{"compound": "rhombohedral K4Ce3PmS8", "space_group": "R-3m", "method": "r2SCAN+rVV10", "electron effective mass in the ab plane [m0]": 1.4, "electron effective mass along c [m0]": 1.1}
{"compound": "SrAuScTe3", "space_group": "P21/m", "method": "r2SCAN+rVV10", "mn* at 7° to the bc-plane normal [m0]": 0.28, "electron effective mass along b [m0]": 0.43, "me* (7° from [001]) [m0]": 1.6}
{"compound": "CoSb2-type IrN2", "method": "DFT-r2SCAN", "phonon cut-off frequency ν_max [cm-1]": 904, "average phonon frequency [cm-1]": 529, "Debye temperature from the mean lattice vibrational frequency [K]": 1015, "largest phonon band gap [cm-1]": 191, "ZPE [meV/atom]": 98.4, "specific heat at constant volume at 298 K [J/(g K)]": 0.203}
{"compound": "orthorhombic Cr2Rh5Ir", "space_group": "Amm2", "method": "DFT-r2SCAN", "shortest Cr–Ir bond length [Å]": 2.64, "shortest Cr–Rh bond length [Å]": 2.64}
{"compound": "monoclinic Cs3Sm2TmSe6", "space_group": "C2/m", "method": "DFT-HSE06", "remark": "4f levels left out", "calculated lowest direct bandgap [eV]": 3.00}
{"compound": "YMnGa4", "space_group": "Pmma", "method": "DFT-r2SCAN", "volume per atom [Å³ per atom]": 17.6}
{"compound": "monoclinic FeSbO2At", "space_group": "P21/m", "method": "r2SCAN+rVV10 shifted to the HSE06 gap", "long-wavelength index of refraction": 2.41, "electronic dielectric constant": 5.79, "index of refraction n for 589 nm light": 2.61, "double refraction at long wavelengths": 0.093, "birefringence at 589 nm": 0.849, "photon energy at which the direct absorption coefficient reaches 1 μm⁻¹ [eV]": 1.85}
{"compound": "melt-quenched amorphous Fe73Ni9B18 (at.%)", "method": "DFT-r2SCAN", "remark": "a learned potential made the glass", "harmonic phonon specific heat at 100 K [J/(g K)]": 0.231, "harmonic phonon specific heat at 150 K [J/(g K)]": 0.330, "harmonic phonon specific heat at 200 K [J/(g K)]": 0.390, "harmonic phonon specific heat at 250 K [J/(g K)]": 0.426, "harmonic phonon specific heat at room temperature [J/(g K)]": 0.450, "harmonic phonon specific heat at 400 K [J/(g K)]": 0.477}
{"compound": "monoclinic K3Cr11S18", "space_group": "C2/m", "system": "T = 300 K", "method": "DFT-r2SCAN", "v_median of heat carriers along the axis of largest κ [km/s]": 2.1, "τ_median of heat carriers along the axis of largest κ [ps]": 5.4}
{"compound": "tetragonal RuRh2Zn", "space_group": "P4/mmm", "method": "DFT-PBEsol", "E_f [eV/atom]": -0.16}
{"compound": "cubic Li6MgH8", "space_group": "Fm-3m", "method": "DFT-r2SCAN", "EFG tensor eigenvalue Vzz for Li [×10²¹ V/m²]": 0.00, "EFG tensor eigenvalue Vzz for Mg [×10²¹ V/m²]": 0.00}
{"compound": "chalcopyrite ZnSnN2", "system": "C replacing N", "method": "DFT-HSE06", "E(−1/0) - E_VBM [eV]": 0.90, "E_CBM - E(−1/0) [eV]": 0.28}
{"compound": "C4H18Cl6Hg3N2O2S2", "space_group": "P-1", "system": "electrons", "method": "HSE06 with spin–orbit coupling", "absolute Seebeck coefficient S(T = 600 K) at doping level N = 1e+18 cm⁻³ [uV/K]": -613, "absolute Seebeck coefficient S(T = 600 K) at doping level N = 1e+19 cm⁻³ [uV/K]": -415, "absolute Seebeck coefficient S(T = 600 K) at doping level N = 1e+20 cm⁻³ [uV/K]": -222, "absolute Seebeck coefficient S(T = 600 K) at doping level N = 1e+21 cm⁻³ [uV/K]": -52}
{"compound": "orthorhombic Ba3SiO", "space_group": "Imma", "system": "hole carriers", "method": "r2SCAN with spin–orbit coupling", "remark": "The undoped crystal's own electrons and holes change the coefficient by 10 μV/K or more up to 10¹⁸ per cm³ at 300 K, up to 10¹⁹ at 600 K and up to 10²⁰ at 900 K, and the second set's often at heavier doping and lower temperature too. Those values hang on the gap, and on giving electrons and holes the same relaxation time. r2SCAN usually makes a gap too narrow. HSE06 gives these bands a gap of 0.34 eV", "absolute Seebeck coefficient S(T = 300 K) at doping level N = 1e+18 cm⁻³ [uV/K]": 355, "absolute Seebeck coefficient S(T = 300 K) at doping level N = 1e+19 cm⁻³ [uV/K]": 192, "absolute Seebeck coefficient S(T = 300 K) at doping level N = 1e+20 cm⁻³ [uV/K]": 93, "absolute Seebeck coefficient S(T = 300 K) at doping level N = 1e+21 cm⁻³ [uV/K]": 51}
{"compound": "orthorhombic CsLiSO4", "space_group": "Pnma", "system": "K replacing Cs, in the growth regime where the defect forms most readily", "method": "r2SCAN with HSE06 band edges", "remark": "The perfect crystal gains by a distortion that a defect or a carrier set off in another calculation, so it is probably unstable at 0 K, and these numbers are for the undistorted form", "formation energy with the Fermi level at midgap [eV]": 0.34}
{"compound": "tetragonal RbMnP", "space_group": "P4/nmm", "system": "T = 300 K", "method": "r2SCAN+rVV10", "κ_lat [W m⁻¹ K⁻¹]": 5.9, "lattice thermal conductivity without isotope scattering [W m⁻¹ K⁻¹]": 5.9, "κph with boundary scattering for 100 nm grains [W m⁻¹ K⁻¹]": 3.7, "lattice thermal diffusivity αL [mm²/s]": 3.6, "isochoric heat capacity per unit volume [MJ/(m³ K)]": 1.62, "Cv-weighted anharmonic phonon linewidth as % of frequency": 0.97}
{"compound": "tetragonal Rb2SnBrCl5", "space_group": "I4mm", "method": "r2SCAN+rVV10", "electron density-of-states effective mass [m0]": 0.46, "Nc at room temperature [cm⁻³]": 7.7e+18, "spacing of the two lowest CBs [eV]": 3.54, "effective mass of a hole (m*h) [m0]": 1.7, "hole DOS effective mass [m0]": 4.3, "effective density of states for holes at room temperature [cm⁻³]": 2.2e+20}
{"compound": "Heusler LuCu2In", "space_group": "Fm-3m", "method": "DFT-r2SCAN", "reflectance dip wavelength [nm]": 450, "minimum reflectance of the dip [%]": 40}
{"compound": "monoclinic Tl2Cu3RuF12", "space_group": "C2/m", "method": "DFT-r2SCAN", "local magnetic moment on Ru [μB]": 1.18}
{"compound": "triclinic C20H26FNO2", "space_group": "P1", "method": "r2SCAN+rVV10", "ΔE_hull [meV/atom]": 165, "cohesion energy [eV/atom]": 4.72, "theoretical density [g/cm3]": 1.28}
{"compound": "Al2SSe2", "space_group": "I41md", "method": "PET-OMat-S (machine-learned potential)", "lowest ω_opt(Γ) (< 0 if imaginary) [cm-1]": 71.98, "average lattice thermal conductivity at room temperature [W m⁻¹ K⁻¹]": 3.406, "κL (⊥ c, 300 K) [W m⁻¹ K⁻¹]": 3.560, "κL,c(300 K) [W m⁻¹ K⁻¹]": 3.099, "orientation-averaged phonon thermal conductivity at room temperature for isotopically pure material [W m⁻¹ K⁻¹]": 3.454}
{"compound": "monoclinic Cs3TlGe2O7", "space_group": "C2/c", "method": "DFT-r2SCAN", "ΔE_hull [meV/atom]": 0.0, "cohesion energy [eV/atom]": 4.14, "theoretical density [g/cm3]": 5.18, "formation energy with SOC [eV/atom]": -1.690}
{"compound": "hexagonal NbFeB", "space_group": "P-62m", "method": "DFT-r2SCAN", "net magnetization [T]": 0.13, "DOS spin polarization at EF [%]": 28}
{"compound": "triclinic Fe3Cr2Sb(PO4)6", "space_group": "P1", "method": "r2SCAN+U", "EFG tensor eigenvalue Vzz for Sb [×10²¹ V/m²]": -4.25, "EFG asymmetry parameter η at the Sb site": 0.39, "abs(CQ) for Sb [MHz]": 55.9, "highest pure quadrupole resonance frequency of antimony [MHz]": 16.3}